With r²SCAN+U, we obtain for CuCoV2O7 (space group No. 1) a C11 of 181 GPa, a C12 of 91.1 GPa, a C13 of 88.1 GPa, a C22 of 160 GPa, a C23 of 67.4 GPa and a C33 of 164 GPa.